Calculated properties

HSE06+D3 gives an ultrathin sheet of ordered Ga0.5Al0.5Se0.5S0.5 in P-3m1, No. 164 (4 layers thick) a cleavage energy of 0.19 J/m2.
rVV10 gives an ultrathin sheet of TiMo2S5Se in Cm, No. 8 (2 layers thick) a cleavage energy of 0.50 J/m2.
r2SCAN+D3(BJ) gives a sheet of NiTeS in P3m1 (1 layer) a cleavage energy of 0.84 J/m2.
r2SCAN+D3(BJ)-ATM gives an ultrathin sheet of ordered MoS1.5Te0.5 in C2/m, No. 12 (2 layers thick) a cleavage energy of 0.32 J/m2.
PET-OMAD-S+D3(BJ) (machine-learned potential) gives an ultrathin sheet of 2H-WS2 in P6_3/mmc, No. 194 (4 layers thick) a cleavage energy of 0.96 J/m2.
rev-vdW-DF2 predicts that an ultrathin sheet of As2Se3 in C2/m, No. 12 (1L nanosheet) has a cleavage energy of 0.40 J/m2.
r2SCAN+D3(BJ) predicts that an ultrathin sheet of ordered ReS0.5Se0.5Te in P-1, No. 2 (2 layers thick) has a cleavage energy of 0.44 J/m2.
SCAN+rVV10 gives an ultrathin sheet of PtS2 in Pbca, No. 61 (4 layers thick) a cleavage energy of 0.34 J/m2.
rVV10 predicts that an ultrathin sheet of CdMn2Br6 in P-31m, No. 162 (1L nanosheet) has a cleavage energy of 0.26 J/m2.
r2SCAN+D3(BJ) predicts that an ultrathin sheet of NbWS3Se in P2_1/m, No. 11 (2 layers thick) has a cleavage energy of 0.48 J/m2.
r2SCAN+D3(BJ) gives an ultrathin sheet of ScAgP2Se6 in P-31c, No. 163 (4 layers thick) a cleavage energy of 0.32 J/m2.
r2SCAN+D3(BJ) predicts that an ultrathin sheet of OsOCl2 in Immm, No. 71 (3 layers thick) has a cleavage energy of 0.30 J/m2.
r2SCAN+D3(BJ) gives a sheet of Hf3Ti2S5Se5 in Cm (2 layers) a cleavage energy of 0.36 J/m2.
r2SCAN+D3(BJ) gives an ultrathin sheet of ZrS2 in R-3m, No. 166 (1L nanosheet) a cleavage energy of 0.31 J/m2.
rVV10 predicts that an ultrathin sheet of ordered WSe0.5Te1.5 in Cm, No. 8 (4 layers thick) has a cleavage energy of 0.49 J/m2.
r2SCAN+D3(BJ) predicts that a sheet of Ge2PtSe2Te2 in C2/m (1 layer) has a cleavage energy of 0.36 J/m2.
rVV10 gives an ultrathin sheet of Ti2Sn3SSe9 in Cm, No. 8 (2 layers thick) a cleavage energy of 0.41 J/m2.
r2SCAN+D3(BJ) predicts that an ultrathin sheet of PtPd2Te3Se3 in R3, No. 146 (3 layers thick) has a cleavage energy of 0.77 J/m2.
r2SCAN+D3(BJ)-ATM gives an ultrathin sheet of YZnPS in R-3m, No. 166 (2 layers thick) a cleavage energy of 0.24 J/m2.
rVV10 predicts that an ultrathin sheet of InSe3 in P1, No. 1 (1L nanosheet) has a cleavage energy of 0.37 J/m2.
r2SCAN+D3(BJ) predicts that a sheet of TaSnSe4 in C2/m (1 layer) has a cleavage energy of 0.36 J/m2.
rVV10 predicts that a sheet of MnGeSe4 in P2/m (1 layer) has a cleavage energy of 0.40 J/m2.
rVV10 predicts that an ultrathin sheet of Nb3TeI7 in P3m1, No. 156 (1L nanosheet) has a cleavage energy of 0.37 J/m2.
r2SCAN+D3(BJ) gives an ultrathin sheet of TiS2 in C2/m, No. 12 (2 layers thick) a cleavage energy of 0.45 J/m2.
MACE-MPA-0+D3(BJ) (machine-learned potential) gives an ultrathin sheet of LaBrI2 in Cmcm, No. 63 (1L nanosheet) a cleavage energy of 0.20 J/m2.
r2SCAN+D4 predicts that a sheet of AsSeCl in P63mc (1 layer) has a cleavage energy of 0.27 J/m2.
SevenNet-0+D3(BJ) (machine-learned potential) predicts that a sheet of Na2PdCl6 in R-3 (4 layers) has a cleavage energy of 0.29 J/m2.
rVV10 predicts that an ultrathin sheet of Zr2Sn3S3Se7 in Cm, No. 8 (2 layers thick) has a cleavage energy of 0.37 J/m2.
rVV10 gives an ultrathin sheet of Hf2SnS6 in P-31m, No. 162 (1L nanosheet) a cleavage energy of 0.34 J/m2.
DFT-LDA predicts that an ultrathin sheet of CdSn7O8 in Pmm2, No. 25 (1L nanosheet) has a cleavage energy of 0.58 J/m2.
rVV10 gives a sheet of AsP in R-3m (2 layers) a cleavage energy of 0.47 J/m2.
HSE06+D3 predicts that an ultrathin sheet of VOF3 in Cmc2_1, No. 36 (2 layers thick) has a cleavage energy of 0.20 J/m2.